First-principles data

crystal; space group; case; functional; remark; surface semi-local DFT ionization potential (IP) [eV]; semilocal electron affinity χ = E_vac − EC [eV]
ZnAlSbTe; Pmm2; (010) surface; r2SCAN+rVV10; from the mean of two faces 0.4 eV apart; 4.94; 3.88
Rb3SbSe3; P213; (100) surface, atoms: as cut; r2SCAN+rVV10; -; 4.26; 1.62
Dy3CdO2(BH4)2Br4F(0001) surface; P3, trigonal; against: GaAs; r2SCAN+rVV10; "about 0.3 eV less on a face of like energy; 4f levels left out"; 7.84; 3.89
ZnAlON(010) surface; Pca21, orthorhombic; -; r2SCAN+rVV10; -; 5.93; 3.20
LiZn4AuSi4F30(120) surface; P-1, triclinic; -; r²SCAN; -; 10.55; 8.41
Cs2PtTe2S(001) surface; P-1, triclinic; against: water; r2SCAN+rVV10; -; 3.14; 2.01
Ba3Sb2O(120) surface; Pbam, orthorhombic; -; r2SCAN+rVV10; -; 3.28; 2.62